Calculated properties

r²SCAN+U gives tetragonal Ca₂MnO₃ (space group I4/mmm, No. 139) an in-plane (ab) electron effective mass of 0.41 m₀ and an electron effective mass along [001] of 0.44 m₀.

r²SCAN+rVV10 gives Al3(PO4)2F3·7H2O (space group P-1) a me* at 18° from [110] of 0.54 m₀, a me* at 16° from [11̄0] of 0.55 m₀ and a conduction-band effective mass at 10° from the c axis of 0.57 m₀.

r2SCAN meta-GGA gives trigonal CaGeSeO₆ (space group P312, No. 149) an in-plane (ab) electron effective mass of 0.58 m₀ and an electron effective mass along [001] of 0.74 m₀.

r2SCAN meta-GGA gives tetragonal Li₂Sc₂Pd₂PbSn (space group P4̄m2, No. 115) an in-plane (ab) electron effective mass of 0.85 m₀ and an electron effective mass along [001] of 0.93 m₀.

r2SCAN meta-GGA gives monoclinic CsRuH₂F₈ (space group C2/m, No. 12) a conduction-band effective mass along a of 31 m₀.

r²SCAN+rVV10 gives triclinic HgVO₃ (space group P1̄, No. 2) a me* at 4° from [011̄] of 0.84 m₀, an effective electron mass at 26° to the b* axis of 3.8 m₀ and a me* at 4° from the (100) plane normal of 9.6 m₀.

r²SCAN+U gives monoclinic CuZnCoF₆ (space group C2/c, No. 15) a me* at 23° from [101] of 2.6 m₀ and a me* at 8° from [101̄] of 24 m₀.

r²SCAN+rVV10 predicts that tetragonal Fr₂NbAt₆ (space group I4/mmm, No. 139) has an in-plane (ab) electron effective mass of 2.2 m₀ and an electron effective mass along [001] of 1.3 m₀.